Simulation summary

r²SCAN gives monoclinic Al$_3$V$_2$Ti$_4$N$_3$ (C2/c, no. 15) an atomization energy per atom of 5.60 eV atom⁻¹, a DOS at E$_F$ of 0.39 per eV per atom, a Sommerfeld parameter γ from the bare DOS at E$_F$ of 11.0 mJ/(mol K²) and a density of 4.61 g/cc.
r²SCAN+rVV10 predicts that Ba2Ni3 (P-3m1) has an atomization energy per atom of 3.84 eV atom⁻¹, a DOS at E$_F$ of 0.75 per eV per atom, a Sommerfeld parameter γ from the bare DOS at E$_F$ of 8.85 mJ/(mol K²) and a density of 5.50 g/cc.
r²SCAN predicts that orthorhombic ZnCuV (Cmme, no. 67) has an atomization energy per atom of 3.36 eV atom⁻¹, a DOS at E$_F$ of 0.59 per eV per atom, a Sommerfeld parameter γ from the bare DOS at E$_F$ of 4.20 mJ/(mol K²) and a density of 7.78 g/cc.
r²SCAN gives orthorhombic Pt$_3$Rh$_3$Np$_2$ (Pmmm, no. 47) an atomization energy per atom of 6.01 eV atom⁻¹, a DOS at E$_F$ of 1.02 per eV per atom, a Sommerfeld parameter γ from the bare DOS at E$_F$ of 19.20 mJ/(mol K²), a density of 16.7 g/cc and a DFT+SOC formation energy of -0.753 eV atom⁻¹.
r²SCAN gives MnFeAl2 (Cmmm) an atomization energy per atom of 4.06 eV atom⁻¹, a DOS at E$_F$ of 0.38 per eV per atom, a Sommerfeld parameter γ from the bare DOS at E$_F$ of 3.56 mJ/(mol K²) and a density of 5.11 g/cc.
r²SCAN gives Hf2MnIr (P4/mmm) an atomization energy per atom of 6.35 eV atom⁻¹, a DOS at E$_F$ of 0.28 per eV per atom, a Sommerfeld parameter γ from the bare DOS at E$_F$ of 2.64 mJ/(mol K²), a density of 15.2 g/cc and a DFT+SOC formation energy of -0.597 eV atom⁻¹.
r²SCAN gives In5Ga (Cmmm) an atomization energy per atom of 2.43 eV atom⁻¹, a DOS at E$_F$ of 0.42 per eV per atom, a Sommerfeld parameter γ from the bare DOS at E$_F$ of 5.94 mJ/(mol K²) and a density of 7.12 g/cc.
r²SCAN predicts that orthorhombic SbAs$_3$ (Pmm2, no. 25) has an atomization energy per atom of 2.74 eV atom⁻¹, a DOS at E$_F$ of 0.08 per eV per atom, a Sommerfeld parameter γ from the bare DOS at E$_F$ of 0.76 mJ/(mol K²), a density of 5.90 g/cc and a DFT+SOC formation energy of 0.051 eV atom⁻¹.
r²SCAN gives cubic PbHgMgCa (F-43m, no. 216) an atomization energy per atom of 2.22 eV atom⁻¹, a DOS at E$_F$ of 0.07 per eV per atom, a Sommerfeld parameter γ from the bare DOS at E$_F$ of 0.64 mJ/(mol K²), a density of 7.67 g/cc and a DFT+SOC formation energy of -0.487 eV atom⁻¹.
r²SCAN gives monoclinic Ga$_3$In$_6$Zn (P2$_1$/c, no. 14) an atomization energy per atom of 2.40 eV atom⁻¹, a DOS at E$_F$ of 0.36 per eV per atom, a Sommerfeld parameter γ from the bare DOS at E$_F$ of 8.4 mJ/(mol K²) and a density of 6.89 g/cc.
r²SCAN gives orthorhombic SnGa$_3$In$_{12}$ (Pmmm, no. 47) an atomization energy per atom of 2.47 eV atom⁻¹, a DOS at E$_F$ of 0.44 per eV per atom, a Sommerfeld parameter γ from the bare DOS at E$_F$ of 16.5 mJ/(mol K²), a density of 7.11 g/cc and a DFT+SOC formation energy of 0.061 eV atom⁻¹.
r²SCAN predicts that Nb6Mn5Fe (Immm) has an atomization energy per atom of 4.91 eV atom⁻¹, a DOS at E$_F$ of 0.43 per eV per atom, a Sommerfeld parameter γ from the bare DOS at E$_F$ of 12.4 mJ/(mol K²) and a density of 8.62 g/cc.